Nd3 Te4 in I-43d, No. 220; vdW-DF-cx; conventional cell volume (28 atoms) 835.5 Å³
Y6As5 in C2/m; DFT (PBEsol); unit cell volume 557.7 Å³; number of formula units Z 2; volume per atom 25.35 Å³
ordered Al0.5In0.5GaO3 in R3, No. 146; DFT (PBEsol); conventional cell volume (hexagonal axes) 303.9 Å³; number of atoms in the cell 30; volume per atom 10.13 Å³
AlInB4N3P3 in Cm; PET-OMat-S (machine-learned potential); cell volume V (Z = 2) 270.1 Å³
Cu1 Rh1 in P-6m2, No. 187; SevenNet-0 (machine-learned potential); volume of the unit cell 26.77 Å³; number of formula units Z 1
LaIn3Al8Sb12 in P1; HSEsol; unit cell volume 729.6 Å³; number of atoms in the cell 24
Ni3 O7 Zn1 in R-3, No. 148; r²SCAN+U; unit-cell volume (hexagonal axes) 661.3 Å³; number of formula units Z 6; volume per atom 10.02 Å³
Ag2 Cd1 Se1 Si1 Te3 in Cm, No. 8; DFT (PBEsol); volume of the unit cell 464.2 Å³; number of formula units Z 2
Al3 Nb2 Ni1 in R-3m, No. 166; r²SCAN+rVV10; volume of the unit cell (hexagonal axes, Z = 3) 265.1 Å³; volume per atom 14.73 Å³
C4 Pb7 Si1 in P3m1, No. 156; r2SCAN meta-GGA; conventional cell volume (Z = 1) 294.5 Å³
Ir1 Na1 Te2 in P-3m1, No. 164; DFT (PBEsol); unit cell volume (4 atoms) 99.36 Å³
Cl1 Gd1 O5 Te2 in P4/nmm, No. 129; r²SCAN+rVV10; volume of the unit cell 254.2 Å³; number of atoms in the cell 18
PbPtO4 in I41md; DFT (PBEsol); unit cell volume 296.9 Å³; number of atoms in the cell 24
ordered Hg0.25Mg0.75S0.25Te0.75 in Amm2, No. 38; r²SCAN+rVV10; unit cell volume (16 atoms) 495.2 Å³
ordered Mg0.25Zn0.75S in Amm2, No. 38; PET-MAD-S 1.6 (machine-learned potential); cell volume V 325.1 Å³; number of atoms in the cell 16
Hg1 Pt4 in R-3m, No. 166; DFT (PBEsol); unit cell volume (hexagonal axes, 15 atoms) 237.9 Å³
Al1 As1 P1 Tl1 in P3m1, No. 156; DFT (PBEsol); unit-cell volume (12 atoms) 299.4 Å³
Ge1 Pb1 Si3 in R3m, No. 160; DFT (PBEsol); volume of the unit cell (hexagonal axes) 718.2 Å³; number of atoms in the cell 30; volume per atom 23.94 Å³
Al3 Ru2 in P-3m1, No. 164; r2SCAN meta-GGA; unit-cell volume (Z = 1) 76.61 Å³; volume per atom 15.32 Å³
Cu1 P1 Pt5 in P4/mmm, No. 123; DFT-LDA; unit-cell volume 100.7 Å³; number of atoms in the cell 7
Li2CdGeSe2Te2 in Fmm2; r2SCAN meta-GGA; unit cell volume 886.2 Å³; number of atoms in the cell 32; volume per atom 27.70 Å³
Ca1 F6 Rh1 Tl1 in Imma, No. 74; r2SCAN meta-GGA; volume of the conventional unit cell (36 atoms) 647.6 Å³; volume per atom 17.99 Å³
PaPS in P4/nmm; r²SCAN+rVV10; volume of the unit cell (6 atoms) 115.9 Å³
Se1 Te1 in P63mc, No. 186; DFT (PBEsol); conventional cell volume 170.0 Å³; number of formula units Z 2